B1 MgO | PBE | unit cell volume (8 atoms) 78.66 Å³
ZrTi3Si4 (No. 25) | PET-OMat-S (machine-learned potential) | unit cell volume 125.9 Å³ | number of formula units Z 1
2H-MoSe2 (P63/mmc) | BLYP (remark: it relaxed far from the starting structure) | unit cell volume (6 atoms) 240.4 Å³
Ga4Se3S (P3m1) | PBE+D3(BJ) | unit cell volume 189.4 Å³ | number of formula units Z 1
AuCoS2 (No. 166) | r2SCAN | unit cell volume (hexagonal axes) 202.2 Å³ | number of formula units Z 3 | volume per atom 16.85 Å³
CdInF3 (Pnma) | r2SCAN+rVV10 | unit cell volume 332.0 Å³ | number of atoms in the cell 20
HfNb3GaC3 (P3m1) | r2SCAN | unit cell volume (Z = 1) 105.0 Å³
V3Cr (C2/m) | PET-OMat-S (machine-learned potential) | unit cell volume (8 atoms) 103.2 Å³
L-SbOF | r2SCAN+D4 | unit cell volume (12 atoms) 196.6 Å³
CeRe4Al2 (No. 65) | r2SCAN | unit cell volume 256.2 Å³ | number of atoms in the cell 14
Ni7Si (No. 225) | SOGGA | unit cell volume (32 atoms) 328.9 Å³ | volume per atom 10.28 Å³
LaNiPdAs2 (No. 22) | PBEsol | unit cell volume 358.7 Å³ | number of atoms in the cell 20 | volume per atom 17.94 Å³